crystal & symmetry & method & result \\
\hline
BaCaMgGa & F-43m & r2SCAN & energy above hull (E_hull) 116 meV per atom; E_coh per atom 2.37 eV atom⁻¹; DOS at the Fermi level 0.78 per eV per atom; band-structure Sommerfeld coefficient γ_band 7.36 mJ/(mol K²); volumetric mass density 3.51 g/cm^3 \\
cubic HfRhIrIn & F-43m, No. 216 & r2SCAN & energy above hull (E_hull) 38 meV per atom; E_coh per atom 6.12 eV atom⁻¹; DOS at the Fermi level 0.71 per eV per atom; band-structure Sommerfeld coefficient γ_band 6.72 mJ/(mol K²); volumetric mass density 14.5 g/cm^3; DFT+SOC formation energy -0.785 eV atom⁻¹ \\